Calculated properties

- Pr$_5$Sn$_3$ (P6$_3$/mcm): r2SCAN unit-cell volume 528.3 Å³, number of atoms in the cell 16
- Cu2TiSe3 (C2/m): HSE06 unit-cell volume 472.6 Å³, number of atoms in the cell 24
- CCaY$_2$ (P6$_3$/mmc): r2SCAN unit-cell volume (8 atoms) 220.1 Å³
- ordered Ba$_{0.5}$Sr$_{0.5}$Te (R3m): PBEsol unit-cell volume (hexagonal axes, 12 atoms) 467.0 Å³, volume per atom 38.91 Å³
- AgAlSn (F-43m): optPBE-vdW unit-cell volume (Z = 4) 276.5 Å³, volume per atom 23.04 Å³
- corundum-type O$_3$Ti$_2$ (R-3c): PET-OMat-S (machine-learned potential) unit-cell volume (hexagonal axes, Z = 6) 317.6 Å³, volume per atom 10.59 Å³
- O$_4$Sn$_3$Zn (P-1): r2SCAN unit-cell volume 283.4 Å³, number of atoms in the cell 16, volume per atom 17.72 Å³
- BiCdPt$_2$ (P-6m2): r2SCAN unit-cell volume (Z = 1) 85.52 Å³, volume per atom 21.38 Å³
- La3CoAl3Sn2 (P-62m): r2SCAN unit-cell volume 219.3 Å³, number of formula units Z 1
- Ni$_2$SiZn (Fm-3m): r2SCAN unit-cell volume 177.9 Å³, number of atoms in the cell 16
- Co$_2$PtZr$_5$ (I4/mcm): r2SCAN unit-cell volume (32 atoms) 592.0 Å³
- Cs$_2$F$_6$Pd (P-3m1): vdW-DF2 unit-cell volume (9 atoms) 174.9 Å³, volume per atom 19.44 Å³
- B$_2$FeNb$_2$ (P4/mbm): r2SCAN unit-cell volume 114.3 Å³, number of formula units Z 2, volume per atom 11.43 Å³
- BaLaOs$_2$SSnZr$_3$ (P4/nmm): PBEsol unit-cell volume (Z = 2) 438.1 Å³, volume per atom 24.34 Å³
- MgAgAs-type LuNiSb: r2SCAN unit-cell volume (Z = 4) 241.2 Å³
- AgIn$_2$Pt (P4/mmm): PBEsol unit-cell volume (4 atoms) 73.79 Å³, volume per atom 18.45 Å³
- Mg$_2$Se$_5$TeZn$_4$ (P3): PBEsol unit-cell volume (12 atoms) 294.2 Å³
- Ag$_5$Au$_3$V$_2$ (Amm2): PBEsol (remark: doubtful) unit-cell volume 322.4 Å³, number of formula units Z 2
- AuLa$_4$Pd$_7$ (P-1): r2SCAN unit-cell volume 260.4 Å³, number of atoms in the cell 12, volume per atom 21.70 Å³
- Sn2GeO6 (P21/c): r2SCAN unit-cell volume 200.0 Å³, number of atoms in the cell 18
- Ag$_2$In$_2$La (Fmmm): PET-OMAD-S (machine-learned potential) (remark: doubtful: it relaxed to a cell whose proportions differ from the given one's by over 8%) unit-cell volume 476.0 Å³, number of atoms in the cell 20
- CrGeRu$_2$ (Fm-3m): r2SCAN unit-cell volume 212.2 Å³, number of formula units Z 4, volume per atom 13.26 Å³
- Nb3W3Al2 (R32): PBE unit-cell volume (hexagonal axes) 396.5 Å³, number of formula units Z 3
- GaGd$_3$O (Pm-3m): r2SCAN unit-cell volume 108.1 Å³, number of formula units Z 1